With PET-OMat-S (machine-learned potential), we obtain for NaNiO2 in P21/c, No. 14 a unit cell volume of 81.66 Å³, a number of atoms in the cell of 8 and a volume per atom of 10.21 Å³. With r²SCAN, we obtain for Zr4O2N3 in R-3m, No. 166 a volume of the unit cell (hexagonal axes, Z = 3) of 323.5 Å³ and a volume per atom of 11.98 Å³. With PET-OMat-S (machine-learned potential), we obtain for Ni2AgSn in Fm-3m, No. 225 a unit-cell volume (Z = 4) of 235.3 Å³ and a volume per atom of 14.71 Å³. Calculations on CsSrDySe3 in P21/c with r²SCAN yield a cell volume (Z = 4) of 777.6 Å³ and a volume per atom of 32.40 Å³. Calculations on Na6Sr18PbRu5O36 in P-3, No. 147 with r²SCAN yield a volume of the conventional unit cell of 938.5 Å³, a number of formula units Z of 1 and a volume per atom of 14.22 Å³. Calculations on Ca2Ag3AuGe2S8 in P2 with GGA-PBEsol yield a unit cell volume (16 atoms) of 339.6 Å³. Calculations on L12 Fe3Al with HSE yield a unit cell volume (Z = 1) of 51.61 Å³. Calculations on Gd2W4O15 in P21/c, No. 14 with r2SCAN+U+rVV10 yield a cell volume of 669.5 Å³ and a number of atoms in the cell of 42. With GGA-PBEsol, we obtain for La2Au4Ag3 in Fmmm a unit cell volume of 744.7 Å³, a number of atoms in the cell of 36 and a volume per atom of 20.69 Å³. Calculations on Ga4PAsSb2 in P-4m2, No. 115 with WC yield a conventional cell volume of 200.5 Å³ and a number of formula units Z of 1. With r²SCAN, we obtain for LiAlSe2 in P-4m2 a unit-cell volume (4 atoms) of 91.23 Å³. Calculations on ordered Sc2Te2.25Se0.75 in Pm, No. 6 with GGA-PBEsol yield a unit-cell volume of 482.2 Å³, a number of atoms in the cell of 20 and a volume per atom of 24.11 Å³. Calculations on YInN2 in I-42d, No. 122 with GGA-PBEsol yield a cell volume of 266.5 Å³ and a number of formula units Z of 4. Calculations on zinc-blende SnGe with GGA-PBEsol yield a volume of the unit cell of 228.0 Å³, a number of formula units Z of 4 and a volume per atom of 28.50 Å³. With GGA-PBEsol, we obtain for Fe2Ni3Cu in P4/mmm, No. 123 a volume of the unit cell of 64.66 Å³ and a number of formula units Z of 1. Calculations on Pb3Sn2S4Se in R3m, No. 160 with PET-MAD-S 1.6 (machine-learned potential) yield a unit cell volume (hexagonal axes, 30 atoms) of 795.6 Å³. Calculations on HoNi2B2 in C2/c, No. 15 with r²SCAN yield a conventional cell volume (Z = 4) of 236.8 Å³. Calculations on fcc Co with GGA-PBE yield a cell volume (4 atoms) of 43.49 Å³. Calculations on Na2SnH2F8 in C2/m with r²SCAN yield a unit cell volume of 303.9 Å³ and a number of formula units Z of 2. With r²SCAN, we obtain for Ca4RhSb in C2/c, No. 15 a unit-cell volume of 727.0 Å³ and a number of atoms in the cell of 24. Calculations on SrMg(CO3)2 in R-3, No. 148 with r²SCAN yield a unit cell volume (hexagonal axes) of 343.8 Å³, a number of formula units Z of 3 and a volume per atom of 11.46 Å³. With r2SCAN+D4, we obtain for V2GeC in P63/mmc, No. 194 a volume of the conventional unit cell (8 atoms) of 93.04 Å³. With r2SCAN+SOC, we obtain for ordered ZnSe0.5Te0.5 in Pmmn, No. 59 a volume of the unit cell of 169.4 Å³, a number of atoms in the cell of 8 and a volume per atom of 21.18 Å³. With r2SCAN+rVV10, we obtain for Hg2TcCl8 in C2/m, No. 12 a volume of the conventional unit cell of 578.4 Å³, a number of formula units Z of 2 and a volume per atom of 26.29 Å³. Calculations on Li3FeN2 in Ibam, No. 72 with r²SCAN yield a conventional cell volume of 220.1 Å³, a number of atoms in the cell of 24 and a volume per atom of 9.170 Å³. Calculations on NdB6 in Pm-3m, No. 221 with r²SCAN yield a cell volume (Z = 1) of 71.50 Å³. Calculations on Sr2LiO2Br in R-3m with SevenNet-l3i5 (machine-learned potential) yield a volume of the unit cell (hexagonal axes) of 408.9 Å³ and a number of formula units Z of 3. Calculations on ordered In0.8Ga0.2As in Imm2, No. 44 with PET-MAD-S 1.6+D3(BJ) (machine-learned potential) yield a unit-cell volume of 536.5 Å³ and a number of atoms in the cell of 20. Calculations on TiNb3Ga2N2 in P3m1, No. 156 with r²SCAN yield a volume of the conventional unit cell of 109.0 Å³ and a number of formula units Z of 1. With rVV10, we obtain for Tl2CeP2S7 in P21/c, No. 14 a unit-cell volume (Z = 4) of 1230 Å³. Calculations on Tl3VO4 in Imm2 with r2SCAN+rVV10 yield a volume of the conventional unit cell (Z = 2) of 301.8 Å³ and a volume per atom of 18.86 Å³. Calculations on MgAgAs-type ScAuSn with GGA-PBEsol yield a unit cell volume (Z = 4) of 264.6 Å³.